First-principles data

Crystal, Space group, Case, Method, Remark, Result
Mg2Ga6Sn, No. 44, -, DFT-r2SCAN, -, real dielectric function ε1(633 nm) -21; imaginary part of the dielectric constant at a wavelength of 633 nm 35
Ce9Ni26P12, No. 187, -, DFT-r2SCAN, -, density of states at the Fermi energy 0.83 per eV per atom
Sr2Zn2O2SeS, No. 156, p-type conduction, r2SCAN + SOC, -, peak thermoelectric power factor per relaxation time at 300 K 3.9 ×10¹⁰ W/(m K² s); peak thermoelectric power factor per relaxation time at 600 K 10 ×10¹⁰ W/(m K² s); peak thermoelectric power factor per relaxation time at 900 K 17 ×10¹⁰ W/(m K² s)
La2CoIn, P4/mmm, -, r2SCAN + SOC, -, orbital magnetic moment of cobalt with spins along c 0.068 μB; orbital moment per Co atom (M ∥ a) 0.071 μB; orbital moment per In atom (M ∥ a) -0.002 μB
Ti4Sb2AsP, No. 164, -, DFT-r2SCAN, -, wavelength of the dip in reflectivity 620 nm; dip reflectivity R_dip 45 %
Ti6Ir2N, No. 12, -, DFT-r2SCAN, -, average Bader charge of Ti 1.25 e; average Bader charge of Ir -2.80 e; average Bader charge of N -1.90 e
ordered In0.5Ga0.5S, No. 140, electrons as charge carriers, r2SCAN + SOC, "The undoped crystal's own electrons and holes change the coefficient by 10 μV/K or more up to 10¹⁹ per cm³ at 300 K, up to 10²⁰ at 600 K and up to 10²⁰ at 900 K, and the second set's often at heavier doping and lower temperature too. Those values hang on the overlap, and on giving electrons and holes the same relaxation time. r2SCAN can close a real gap. HSE06 gives these bands no gap", thermoelectric power at 900 K and a carrier density of 1e+18 cm⁻³ -3 uV/K; thermoelectric power at 900 K and a carrier density of 1e+19 cm⁻³ -9 uV/K; thermoelectric power at 900 K and a carrier density of 1e+20 cm⁻³ -55 uV/K
KYP4O12, P21, -, DFT-r2SCAN, -, VB1–VB2 splitting 0.01 eV